Calculated properties

Experiment gives CrB2 (P6/mmm) a formation enthalpy of -125.4 kJ/mol (298 K). Calculations on AlB2-type CrB2 (P6/mmm) with optB88-vdW yield a heat of formation of -0.3 eV/atom.
With r2SCAN+U, we obtain for BaCo2(AsO4)2 (R-3) (at 600 K) a lattice contribution to the thermal conductivity parallel to a of 1.9 W/(m K), a b-direction phonon thermal conductivity kph of 1.9 W/(m K) and a κL along c of 1.1 W/(m K).
With HSE06, we obtain for cubic Ba4InNb3O12 (Im-3m) a max. abs. magnetic moment per Nb atom (within atomic spheres) of 0.38 μB.
Calculations on monoclinic HfPd2Au4 (C2/m) with r²SCAN yield a density of states at the Fermi level with spin-orbit coupling of 0.20 per eV per atom.
With r2SCAN with spin–orbit coupling, we obtain for electrons in K2Mg(CO3)2 (R-3m) a maximum S²σ/τ at 300 K of 4.4 ×10¹⁰ W/(m K² s), a maximum S²σ/τ at 600 K of 12 ×10¹⁰ W/(m K² s) and a maximum S²σ/τ at 900 K of 20 ×10¹⁰ W/(m K² s).
With r²SCAN, we obtain for tetragonal La2MgNi3Ge4 (P-4m2) an average La Bader charge of 1.51 e, an average Mg Bader charge of 1.55 e, an average Ni Bader charge of -0.49 e and an average Ge Bader charge of -0.78 e.
With r²SCAN, we obtain for tetragonal SrCu4Al2 (I4/mcm) a visible light transmittance of a 10 nm film of 41 %, a width of the photon-energy range with hyperbolic dispersion of 0.00 eV and an average interband ε₂ between 800 and 2500 nm of 31.
Calculations on tetragonal UCo2P2 (P4/nmm) with r²SCAN yield a (ρλ)_max (worst transport axis) of 149 ×10⁻¹⁶ Ω m².
Calculations on positive charge carriers (holes) in SrC2-II with r2SCAN with spin–orbit coupling yield a Seebeck coefficient S at T = 300 K and doping concentration 1e+18 cm⁻³ of 747 uV/K, a Seebeck coefficient S at T = 300 K and doping concentration 1e+19 cm⁻³ of 549 uV/K, a Seebeck coefficient S at T = 300 K and doping concentration 1e+20 cm⁻³ of 352 uV/K and a Seebeck coefficient S at T = 300 K and doping concentration 1e+21 cm⁻³ of 169 uV/K.
Calculations on the (110) surface of Li2CdSb (Fm-3m) with r2SCAN+rVV10 yield a surface energy of 0.6 J/m^2.
Calculations on monoclinic Li4WO5 (C2/c) with r²SCAN yield a heat of formation of -2.4 eV/atom.
When BaP2O6 (amorphous) is measured, the refractive index is 1.5899 (at 546.06 nm, melt-quenched glass). With r2SCAN shifted to the HSE06 gap, we obtain for γ-BaP2O6 a n(0) of 1.63, an ε∞ of 2.65, an index of refraction at 589 nm of 1.64, a birefringence in the long-wavelength limit of 0.013, a Δn(589 nm) of 0.013 and a reciprocal dispersive power of 80.